DFT results

Crystal & Space group & Functional & Result \\
\hline
B1 AlN & - & PBE & conventional cell volume (Z = 4) 67.70 Å³ \\
HfCo3Ni2 & P6/mmm & PBE & conventional cell volume 76.74 Å³; number of formula units Z 1; volume per atom 12.79 Å³ \\
Hf5C4N & I4/m, no. 87 & r²SCAN & conventional cell volume (20 atoms) 246.4 Å³; volume per atom 12.32 Å³ \\
Zn3SSe2 & P3m1, no. 156 & r²SCAN & conventional cell volume (Z = 2) 260.2 Å³ \\
Ca3Pt2In3 & P-62m & PET-OMat-S (machine-learned potential) & conventional cell volume (Z = 1) 203.9 Å³ \\
VMnP & Pnma, no. 62 & r²SCAN & conventional cell volume 143.4 Å³; number of formula units Z 4 \\
Ca2La2AlGa3Si4 & Cm, no. 8 & r²SCAN & conventional cell volume 534.5 Å³; number of formula units Z 2; volume per atom 22.27 Å³ \\
fluorite-type SrBr2 & - & vdW-DF2 & conventional cell volume 430.7 Å³; number of formula units Z 4 \\
Ta4PbAs3 & Pmm2, no. 25 & r²SCAN & conventional cell volume (8 atoms) 149.7 Å³ \\
HfBi2 & P4/nmm, no. 129 & HSE06 & conventional cell volume (6 atoms) 160.7 Å³ \\
TlGa2AsSe6 & P1 & r2SCAN+rVV10 & conventional cell volume (Z = 1) 266.3 Å³; volume per atom 26.63 Å³ \\
SiAsTe3 & R-3 & r2SCAN+rVV10 & conventional cell volume (hexagonal axes, Z = 6) 891.9 Å³ \\
zircon-type HfSiO4 & - & r2SCAN+rVV10 & conventional cell volume 256.3 Å³; number of formula units Z 4 \\
Ni3Ga2Sb & P6/mmm & LDA & conventional cell volume 85.14 Å³; number of atoms in the cell 6 \\
VMoSiGe3 & Cm & PBEsol & conventional cell volume (Z = 2) 169.6 Å³ \\
IrAl2 & P4/mmm, no. 123 & PET-MAD-S 1.6 (machine-learned potential) & conventional cell volume (Z = 1) 50.34 Å³; volume per atom 16.78 Å³ \\
PdSb2 & I4/mmm, no. 139 & r²SCAN & conventional cell volume (6 atoms) 146.8 Å³ \\
Sr2HfNbO6 & P4/mmm & LDA & conventional cell volume 130.6 Å³; number of atoms in the cell 10 \\
CaZnSe2 & R-3m, no. 166 & r²SCAN & conventional cell volume (hexagonal axes, 12 atoms) 267.6 Å³; volume per atom 22.30 Å³ \\
LaMoGe3 & P6_3/mmc, no. 194 & r²SCAN & conventional cell volume (Z = 2) 198.7 Å³ \\
Na2NiO2 & Immm, no. 71 & r²SCAN & conventional cell volume 121.3 Å³; number of formula units Z 2; volume per atom 12.13 Å³ \\
PdBiAs & P213 & r2SCAN+rVV10 & conventional cell volume (Z = 4) 259.1 Å³; volume per atom 21.59 Å³ \\
Sc3CoRh2Pt6 & C2/m, no. 12 & r²SCAN & conventional cell volume (24 atoms) 367.9 Å³ \\
Li3(SO4)F & P4/nmm, no. 129 & r²SCAN & conventional cell volume 172.8 Å³; number of atoms in the cell 18 \\